DFT results

Calculations on potassium magnesium rhodium oxide (K2MgRh2O6) in No. 148 with r2SCAN yield a N(EF) of 0.41 per eV per atom. Calculations on phosphorus-site nitrogen in RuSi4P4 in No. 1 (site 1a at 0.77 0.64 0.56, in the growth that favours it most) with r2SCAN with HSE06 band edges (remark: further charges may be stable) yield a defect formation energy at the valence band maximum (q = 0) of 2.12 eV, a defect formation energy at the valence band maximum (q = -1) of 4.15 eV and a defect formation energy at the valence band maximum (q = -2) of 6.18 eV. With r2SCAN+U, we obtain for Ni6O7 in P-1 (at 600 K) a Λ_median of heat-carrying phonons of 20 nm, a median velocity of the phonons responsible for heat conduction of 3.7 km/s and a median lifetime of heat-carrying phonons of 4.9 ps. Calculations on PbGe4SiN8 in No. 160 with r2SCAN yield a lowest Γ-point phonon frequency excluding acoustic modes (imaginary reported as negative) of 86.09 1/cm, a mean κ_lat (T = 300 K) of 12.26 W/(m K), a lattice thermal conductivity κ⊥ (normal to c) at 300 K of 11.14 W/(m K), a c-axis phonon thermal conductivity κph at T = 300 K of 14.49 W/(m K) and an average lattice thermal conductivity of the isotopically pure crystal at 300 K of 12.47 W/(m K).